1. CuKO8S2 in C2/m: r²SCAN+SOC valence spin splitting 0.00 meV, valence spin splitting coefficient α 0.00 eV Å, conduction spin splitting 0.00 meV, conduction spin splitting coefficient α 0.00 eV Å